- Ta3TeSe5 (Cm): rVV10 unit cell volume (18 atoms) 425.9 Å³, volume per atom 23.66 Å³
- Cd2Pb3S4Se (R3m, no. 160): DFT-PBE volume of the conventional unit cell (hexagonal axes, Z = 3) 749.9 Å³, volume per atom 25.00 Å³
- P2S16 (P1): r²SCAN+D4 volume of the conventional unit cell 489.4 Å³, number of atoms in the cell 18
- BaO12P4Tl2 (I-4, no. 82): DFT-r2SCAN cell volume V (Z = 2) 625.9 Å³, volume per atom 16.47 Å³
- CuSn (R-3m, no. 166): DFT-r2SCAN cell volume (hexagonal axes, Z = 3) 111.8 Å³
- HfS4Ti (Cmmm, no. 65): DFT-PBEsol volume of the conventional unit cell (12 atoms) 247.3 Å³
- GeHf2N4 (Pm, no. 6): DFT-PBE conventional cell volume (14 atoms) 216.4 Å³
- Al2O6PbTi (R32, no. 155): DFT-PBE volume of the conventional unit cell (hexagonal axes, 30 atoms) 319.4 Å³, volume per atom 10.65 Å³